Simulation summary

Y2AgAlO5 [P-6m2], (11-20) surface by r2SCAN -> γ_surf 0.96 J/m^2